Crystal; Space group; Functional; Remark; Result
orthorhombic perovskite NbSrO3; -; SevenNet-0 (machine-learned potential); -; "volume of the unit cell 271.5 Å³; number of formula units Z 4; volume per atom 13.57 Å³"
wurtzite CuCl; P6_3mc, #186; MACE-MPA-0 (machine-learned potential); -; "volume of the unit cell 80.26 Å³; number of atoms in the cell 4"
Zn2Eu2As3; C2/m, #12; r2SCAN+rVV10; -; "volume of the unit cell 626.4 Å³; number of formula units Z 4"
Ga2Sr3O5I2; I4/mmm, #139; r2SCAN+rVV10; -; volume of the unit cell (Z = 2) 436.8 Å³
NbO2; I41/amd; RPBE; -; volume of the unit cell (12 atoms) 147.0 Å³
NiAgV6; Pm-3, #200; HSE06; -; "volume of the unit cell 105.6 Å³; number of atoms in the cell 8; volume per atom 13.19 Å³"
TiAl2PbO6; P4/mmm, #123; r2SCAN; -; volume of the unit cell (Z = 1) 99.65 Å³
SnNaN; P6_3mc, #186; HSEsol; -; "volume of the unit cell 101.8 Å³; number of atoms in the cell 6"
As2O3; P31c, #159; Hartree-Fock; -; "volume of the unit cell 362.5 Å³; number of formula units Z 4"
B19 PdTi; Pmma, #51; r2SCAN; -; "volume of the unit cell (4 atoms) 62.12 Å³; volume per atom 15.53 Å³"
Zn2CdBeTeSe3; Pm, #6; r2SCAN; -; volume of the unit cell (16 atoms) 386.1 Å³
Y2CaF8; C2/m, #12; PBEsol; -; "volume of the unit cell 340.6 Å³; number of atoms in the cell 22"
Ga2Rh2YMg; P-3m1, #164; HSE06; -; volume of the unit cell (6 atoms) 105.4 Å³
CoSr2B2O6; C2/m, #12; PBEsol; -; volume of the unit cell (Z = 2) 246.1 Å³
Sn4Ni3; C2/m, #12; MS2; -; "volume of the unit cell (14 atoms) 249.3 Å³; volume per atom 17.81 Å³"
BiKF6; P312, #149; r2SCAN; doubtful: it relaxed to a cell whose proportions differ from the given one's by over 8%; volume of the unit cell (8 atoms) 155.4 Å³
Pb2SSeTe2; C2, #5; PBEsol; -; volume of the unit cell (12 atoms) 384.6 Å³
Y2OIBr; C2/m, #12; rev-vdW-DF2; -; volume of the unit cell (Z = 4) 544.0 Å³
GaDy4SbS9; Aea2, #41; rVV10; -; volume of the unit cell (Z = 8) 2693 Å³
Sc5Ge3; P6_3/mcm, #193; r2SCAN; -; volume of the unit cell (Z = 2) 321.9 Å³
YAgTe2; P212121; PBEsol; -; "volume of the unit cell (Z = 4) 452.0 Å³; volume per atom 28.25 Å³"
SnHgCuAgSe4; C2, #5; SevenNet-0 (machine-learned potential); -; "volume of the unit cell 437.1 Å³; number of formula units Z 2; volume per atom 27.32 Å³"
Al4YN5; C2/m, #12; r2SCAN+D3(BJ); -; "volume of the unit cell 193.6 Å³; number of formula units Z 2; volume per atom 9.681 Å³"
Ag2CuO(SeO3); P-1; r2SCAN+rVV10; -; "volume of the unit cell (Z = 4) 435.5 Å³; volume per atom 13.61 Å³"